We ran GGA-PBEsol on ZnSiP2 [R3m] and found that its cell volume V (hexagonal axes, 12 atoms) is 227.1 Å³.

When bismuth scandate [R3c, #161] is calculated with GGA-PBE, the cell volume (hexagonal axes, Z = 6) is 423.5 Å³.

When CoIrNi2Si4 [Pmm2, #25] is calculated with PET-OMat-S (machine-learned potential), the cell volume V is 96.93 Å³, the number of formula units Z is 1 and the volume per atom is 12.12 Å³.

We ran r²SCAN on iron chromite [Fd-3m, #227] and found that its unit cell volume is 583.0 Å³ and its number of formula units Z is 8.

When Hf2Au3Li [P4mm, #99] is calculated with r²SCAN, the cell volume is 107.7 Å³ and the number of formula units Z is 1.

When CuAlSeS [Cc] is calculated with r2SCAN+rVV10, the unit-cell volume is 314.7 Å³ and the number of formula units Z is 4.

When Ni2CoGa [C2/m] is calculated with r²SCAN, the cell volume is 179.7 Å³ and the number of formula units Z is 4.

We ran optPBE-vdW on Ag2RuBr6 [R-3, #148] and found that its unit cell volume (hexagonal axes) is 748.6 Å³ and its number of formula units Z is 3.

We ran GGA-PBEsol on Si5S6 [C2/m] and found that its unit cell volume (Z = 2) is 372.8 Å³.

We ran HSE06 on Ge2N2O [Cmc21] and found that its cell volume V is 277.9 Å³ and its number of atoms in the cell is 20.

When bcc Fe [Im-3m] is calculated with AM05, the cell volume V (2 atoms) is 21.60 Å³.

When Na2CaCeTe4 [P2/m, #10] is calculated with r2SCAN+rVV10, the cell volume V is 256.3 Å³ and the number of formula units Z is 1.

When In5Si2 [P3m1, #156] is calculated with r²SCAN, the unit cell volume (Z = 11) is 1950 Å³.

We ran r2SCAN+D4 on K2NiF4-type Ba2ZrS4 and found that its unit-cell volume is 389.3 Å³, its number of atoms in the cell is 14 and its volume per atom is 27.81 Å³.

When Al2O3 [Cmc21] is calculated with GGA-PBEsol, the unit cell volume is 265.7 Å³ and the number of formula units Z is 4.

When Au9InSb2 [P-3m1] is calculated with WC, the unit-cell volume (Z = 1) is 223.9 Å³ and the volume per atom is 18.66 Å³.

We ran r2SCAN+D3(BJ) on LuFBr2 [Immm, #71] and found that its unit-cell volume (Z = 2) is 218.3 Å³.

We ran PBE+D3(BJ) on LiSiNO [Pca21, #29] and found that its unit-cell volume (16 atoms) is 156.0 Å³.

When CoNi3Si4 [Pmc21, #26] is calculated with PET-OMat-S (machine-learned potential), the unit-cell volume is 192.2 Å³, the number of atoms in the cell is 16 and the volume per atom is 12.01 Å³.

We ran PET-OMat-S (machine-learned potential) on Nb3Pt3SnGeSi2 [Pm, #6] (remark: doubtful: it relaxed to a cell whose proportions differ from the given one's by over 8%) and found that its unit-cell volume (10 atoms) is 174.9 Å³.

When silica [P213, #198] is calculated with revPBE, the cell volume (24 atoms) is 386.5 Å³.

We ran r²SCAN on Ti4CN3 [Pm-3m, #221] and found that its volume of the conventional unit cell is 77.32 Å³ and its number of formula units Z is 1.

We ran PET-OMat-S (machine-learned potential) on PdNi4Cu4In3 [P3m1, #156] and found that its conventional cell volume (12 atoms) is 167.7 Å³ and its volume per atom is 13.97 Å³.

When Ta14S29 [P1, #1] is calculated with r2SCAN+rVV10, the cell volume V (43 atoms) is 863.4 Å³.